DFT results

| crystal | space group | method | result |
|---|---|---|---|
| Y4Ga2S | C2/m | DFT-r2SCAN | Neel temperature 102 K; T_ord (mean field) 129 K; θ_CW 77 K; total magnon bandwidth W_mag 186 meV |
| AlGaNiFe | Pmmm | DFT-r2SCAN | Neel temperature 1080 K; T_ord (mean field) 1300 K; θ_CW -423 K; total magnon bandwidth W_mag 496 meV; max. magnon speed 160 km/s; min. magnon speed 120 km/s |